First-principles data

Ti2MoFe5B2 [P4/mbm] by r2SCAN -> Mo quadrupolar coupling constant CQ (absolute value) 1.72 MHz, highest-frequency Mo NQR line 0.516 MHz, Vzz at the B nucleus -0.10 ×10²¹ V/m², EFG asymmetry parameter η at the B site 0.08, B quadrupolar coupling constant CQ (absolute value) 0.097 MHz, highest-frequency B NQR line 0.048 MHz
Ba2GaSbN [P21/m] by r2SCAN+rVV10 -> Sb quadrupolar coupling constant CQ (absolute value) 245 MHz, highest-frequency Sb NQR line 68.9 MHz, Vzz at the N nucleus 2.43 ×10²¹ V/m², EFG asymmetry parameter η at the N site 0.99, N quadrupolar coupling constant CQ (absolute value) 1.20 MHz, highest-frequency N NQR line 1.20 MHz
Sc3Zr3RuBi2 [P-62m] by r2SCAN -> Zr quadrupolar coupling constant CQ (absolute value) 17.7 MHz, highest-frequency Zr NQR line 4.72 MHz, Vzz at the Ru nucleus 15.2 ×10²¹ V/m², EFG asymmetry parameter η at the Ru site 0.00, Ru quadrupolar coupling constant CQ (absolute value) 170 MHz, highest-frequency Ru NQR line 50.9 MHz
GdCr2Si2 [I4/mmm] by r2SCAN -> Cr quadrupolar coupling constant CQ (absolute value) 7.22 MHz, highest-frequency Cr NQR line 3.61 MHz, Vzz at the Si nucleus 2.10 ×10²¹ V/m², EFG asymmetry parameter η at the Si site 0.29
BaCaAsI [R3m] by r2SCAN+rVV10 -> Ca quadrupolar coupling constant CQ (absolute value) 2.00 MHz, highest-frequency Ca NQR line 0.428 MHz, Vzz at the As nucleus 2.63 ×10²¹ V/m², EFG asymmetry parameter η at the As site 0.00, As quadrupolar coupling constant CQ (absolute value) 19.8 MHz, highest-frequency As NQR line 9.90 MHz
Tl4Bi3SbSe8 [R-3m] by r2SCAN+rVV10 -> Sb quadrupolar coupling constant CQ (absolute value) 5.08 MHz, highest-frequency Sb NQR line 1.53 MHz
Ca2GaGe2 [P4/mbm] by r2SCAN -> Ga quadrupolar coupling constant CQ (absolute value) 12.3 MHz, highest-frequency Ga NQR line 6.14 MHz, Vzz at the Ge nucleus -15.7 ×10²¹ V/m², EFG asymmetry parameter η at the Ge site 0.23, Ge quadrupolar coupling constant CQ (absolute value) 74.5 MHz, highest-frequency Ge NQR line 12.4 MHz
La8CoRuIr2 [P2/m] by r2SCAN -> Ru quadrupolar coupling constant CQ (absolute value) 58.6 MHz, highest-frequency Ru NQR line 17.4 MHz